We ran HSE on TlBF4(100) surface (space group Pnma) (terminated by F (out of BF3) over BF2 (out of BF3), TlF, TlF, BF3, BF3 and TlF, from the bulk band edges) and found that its surface electron affinity χ is 2.5 eV.